Calculated properties

HSE06 predicts that RbVP₂O₈ in No. 12 has a volume of the conventional unit cell of 356.2 Å³, a number of atoms in the cell of 24 and a volume per atom of 14.84 Å³.
LDA gives Ag₂MgC₂O₆ in No. 148 a volume of the conventional unit cell (hexagonal axes, Z = 3) of 349.6 Å³.